DFT results

At the r2SCAN level, Zr2GaN (space group P63/mmc) shows a ΔH_f of -1.27 eV per atom.